Simulation summary

- ordered CdSe₀.₅Te₀.₅ (space group R3m): DFT (r2SCAN) average volume per atom 32.1 Å³ per atom
- wurtzite AlP: CHGNet 0.3.0 (machine-learned potential) average volume per atom 20.9 Å³ per atom
- KO₂Y (space group R3̄m): BLYP average volume per atom 16.9 Å³ per atom
- CoFe₂Ti (space group F4̄3m): DFT-PBE average volume per atom 12.2 Å³ per atom
- Ca2GeAsCl5 (space group P3m1): r²SCAN+rVV10 average volume per atom 27.1 Å³ per atom
- Na6MgCl8 (space group Fm-3m): DFT (r2SCAN) average volume per atom 23.1 Å³ per atom
- BaCuO₂ (space group Cmcm): DFT (r2SCAN) average volume per atom 16.2 Å³ per atom
- ordered Ta₀.₅Nb₀.₅C (space group P4/mmm): DFT (r2SCAN) average volume per atom 11.2 Å³ per atom